Task: estimate the r2SCAN meta-GGA result for trigonal Al3InN2P2 (P3m1).
Answer: volume of the conventional unit cell 132.2 Å³ and number of formula units Z 1

Q: What does r2SCAN meta-GGA give for hexagonal MnTaSi (P-62m)?
A: The cell volume V (Z = 3) is 126.4 Å³.

Q: What does r2SCAN meta-GGA give for orthorhombic ScPdZnF7 (P2_12_12)?
A: The volume of the unit cell is 1042 Å³, the number of formula units Z is 8 and the volume per atom is 13.03 Å³.

Task: estimate the rev-vdW-DF2 result for monoclinic W4As4IBr3 (Pm).
Answer: unit cell volume 262.8 Å³ and number of atoms in the cell 12

Q: What does r2SCAN-L give for Ti3Mn2Pd (P4/mmm)?
A: The unit cell volume is 83.64 Å³ and the number of atoms in the cell is 6.

Q: What does SCAN+rVV10 give for SrHN (Pnma)?
A: The unit cell volume (12 atoms) is 163.9 Å³ and the volume per atom is 13.66 Å³.

Task: estimate the r2SCAN meta-GGA result for tetragonal Ga3As2Sb (I-4m2).
Answer: unit cell volume 296.7 Å³, number of formula units Z 2 and volume per atom 24.73 Å³

Task: estimate the r2SCAN+rVV10 result for cubic Pb4Li3CsCl12 (Im-3).
Answer: volume of the unit cell 1135 Å³ and number of formula units Z 2